NaFeCr₂O₈ (C2/m) by HSE -> calculated least direct gap 3.10 eV
SrMg₂N₂ (P-3m1) by HSE -> calculated least direct gap 2.91 eV
NaBa₂TcH₆ (Fm-3m) by r²SCAN -> electron effective mass 1.30 m_e
Y4PtAl3 (Pmm2), -4.5% biaxial strain in the (010) plane by TPSS -> density of states within about 0.2 eV of the Fermi level 0.843 states/eV per atom
PtAgBi2 (P-3m1) by r²SCAN+rVV10 -> nearest neighbours (Pt–Ag) 2.83 Å, nearest neighbours (Pt–Bi) 2.84 Å
LiLa₂MoO₆ (P2₁/c) by r²SCAN+U with the gap of HSE06, with independent particles -> film's extinction coefficient k at 248 nm 0.80, film's refractive index n at 248 nm 2.40
FeNiPt4 (Cmmm) by GGA-PBEsol -> plasma energy (carriers by spin, majority) 5.0 eV, states at Fermi level (carriers by spin, majority) 0.20 per eV per atom, electron phonon coupling lambda (carriers by spin, majority) 0.13, transport electron phonon coupling (carriers by spin, majority) 0.12, plasma energy (carriers by spin, minority) 3.5 eV, states at Fermi level (carriers by spin, minority) 0.53 per eV per atom
Mg₅In₂ (Ibam) by r²SCAN -> volume 23 Å³/atom